Computed values

With CHGNet 0.3.0 (machine-learned potential), we obtain for hexagonal AuK<sub>5</sub>As<sub>2</sub> (space group P6<sub>3</sub>/mmc) a conventional cell volume (16 atoms) of 562.5 Å³. Calculations on monoclinic In<sub>2</sub>Ag<sub>2</sub>STe<sub>3</sub> (space group C2) with DFT (r2SCAN) yield a volume of the conventional unit cell of 502.9 Å³ and a number of formula units Z of 2. Calculations on tetragonal copper indium ditelluride (CuInTe<sub>2</sub>) (space group P4/mmm) with DFT-PBE yield a unit cell volume (Z = 1) of 104.0 Å³ and a volume per atom of 26.01 Å³. With MACE-MPA-0 (machine-learned potential), we obtain for tetragonal Zn<sub>2</sub>BeMgSe<sub>4</sub> (space group I-42m) a conventional cell volume of 364.2 Å³, a number of formula units Z of 2 and a volume per atom of 22.76 Å³. With DFT-PBEsol, we obtain for rocksalt calcia (space group Fm-3m) a volume of the unit cell of 108.9 Å³ and a number of formula units Z of 4. Calculations on tetragonal GaCdZnLiSe<sub>4</sub> (space group I-4) with DFT (r2SCAN) yield a volume of the conventional unit cell of 391.8 Å³ and a number of formula units Z of 2. With DFT-PBEsol, we obtain for rhombohedral HInO<sub>2</sub> (space group R3m) a cell volume (hexagonal axes) of 130.0 Å³, a number of formula units Z of 3 and a volume per atom of 10.83 Å³. Calculations on AsOF (space group Pna21) with HSE06+D3(BJ) yield a volume of the conventional unit cell of 205.2 Å³, a number of formula units Z of 4 and a volume per atom of 17.10 Å³. Calculations on CdTiSb2 (space group R3m) with SevenNet-0 (machine-learned potential) (remark: doubtful: it relaxed to a cell whose proportions differ from the given one's by over 8%) yield a unit cell volume (hexagonal axes, 12 atoms) of 313.3 Å³. With DFT (r2SCAN), we obtain for cubic InRhK<sub>2</sub>H<sub>6</sub> (space group Fm-3m) a cell volume of 530.0 Å³ and a number of formula units Z of 4. With PET-OMat-S (machine-learned potential), we obtain for Cr3NaN (space group P-4m2) (remark: doubtful) a unit-cell volume of 61.28 Å³ and a number of atoms in the cell of 5. Calculations on YNiRuIrPdZn (space group P3m1) with DFT (r2SCAN) yield a volume of the unit cell (78 atoms) of 1232 Å³.